| crystal | symmetry | theory | result |
|---|---|---|---|
| Al2GaP2As | Imm2 | r2SCAN meta-GGA | unit-cell volume 254.7 Å³; number of formula units Z 2 |
| FeLi2SiO4 | I-4 | r2SCAN+U | unit cell volume (16 atoms) 167.2 Å³ |
| Cu2Ag3Al4 | Fmm2 | EAM (force field) | cell volume V (36 atoms) 568.6 Å³ |
| SiTeS | Ima2 | r2SCAN+D3(BJ) | unit cell volume (Z = 4) 365.7 Å³ |